First-principles data

According to r²SCAN, Fe₃NiAl₄ (0 0 1) (P4/mmm) (top layer Al, then Fe, Al, Fe, Al and Fe) has a vacuum work function of 4.5 eV.

At the r²SCAN+rVV10 level, LaSnSb2 (P4/mmm) shows a formation energy per atom of -0.7 eV atom⁻¹.

At the r²SCAN-L level, Sc₂Hf₂Pd₉Pt₃ (I4/mmm) shows an electronic DOS in a window of about ±0.4 eV centered on the Fermi energy of 0.468 states/eV per atom.

According to r²SCAN, 312 MAX phase Ti₃SnC₂ (10-10) has a surface energy per unit area of 1.9 J/m².

According to r²SCAN+rVV10, Ba₂ZnS₃ (Pnma) (600 K) has a phonon thermal conductivity of 1.2 W/m-K, an isotopically pure lattice thermal conductivity of 1.2 W/m-K, a phonon thermal conductivity for a grain size of 100 nm of 0.94 W/m-K, a phononic thermal diffusivity of 0.75 mm²/s, a C_V of 1.54 MJ/(m³ K) and a heat-capacity-weighted relative anharmonic linewidth (% of phonon frequency) of 4.8.

At the r²SCAN level, Nd₄Si₃S₁₂ (R3c) shows an average self-force constant of Nd of 114 N/m, an average self-force constant of Si of 304 N/m and an average self-force constant of S of 144 N/m.

At the r²SCAN+U level, Ca₂CrNb₂O₈ (P-1) shows an electron effective mass at 5° from the a axis of 3.2 m₀, an effective mass of electrons at an angle of 16° to [01−1] of 13 m₀ and an effective mass of electrons at an angle of 9° to [011] of 26 m₀.

According to r²SCAN, PdPtCu₂ (P4/mmm) has an intensity reflection coefficient at 450 nm of 57 %, an intensity reflection coefficient at 550 nm of 62 %, an intensity reflection coefficient at 633 nm of 62 % and an intensity reflection coefficient at 650 nm of 63 %.

According to r²SCAN, PrVO4 (I41/amd) (at 600 K) has a 50% thermal conductivity accumulation frequency of 62 1/cm and a 90% thermal conductivity accumulation frequency of 167 1/cm.

At the r²SCAN level, EuCuSeF (P4/nmm) shows a magnetic moment of 1.8 μB/atom.

At the r²SCAN with HSE06 band edges level, sulfur on the tellurium site in Cu₂HfTe₂S (C2/m) (4i site, fractional coordinates 0.07, 0, 0.79, growth regime where this defect forms most readily) shows a formation energy (E_F = E_g/2) of 0.24 eV.

According to HSE, selenium on the cadmium site in spinel CdSc₂Se₄ (remark: further charges may be stable) has a (+2/0) transition level above the valence band of 0.17 eV and a (+2/0) transition level below the conduction band of 1.19 eV.

At the WC level, CoZn (Pmmn) (at the lattice parameters of PdZn) shows an electronic DOS in a window of about ±0.2 eV centered on the Fermi energy of 0.919 states/eV per atom, an average Fermi velocity of 2.756 10⁵ m/s, a spin polarisation of the electronic states near the Fermi level of -59.03 % and a largest atomic spin magnetic moment of 1.577 Bohr magnetons.

At the r²SCAN level, ordered Mn₂Ga₀.₅Al₀.₅ (1 -1 0) (P-1) (top layer GaAl, then 2 Mn and, on the other side, top layer 2 Mn, then 2 Mn) shows a mean E_surf of 1.68 J/m² and an average of the principal surface stresses (mean of both faces, tension positive) of 1.6 N/m.

According to r²SCAN+rVV10, a sheet of YFBr2 has a valence band maximum below the vacuum level of 7.8 eV.

According to r²SCAN, Ti3V3Ga2 (R32) has a Ti 3d orbital occupancy per atom of 2.9, a barycentre of the filled part of the Ti 3d band referenced to the Fermi energy of -1.53 eV, a V 3d orbital occupancy per atom of 3.9, a barycentre of the filled part of the V 3d band referenced to the Fermi energy of -1.47 eV, a Ga 4s orbital occupancy per atom of 1.2 and a barycentre of the filled part of the Ga 4s band referenced to the Fermi energy of -7.13 eV.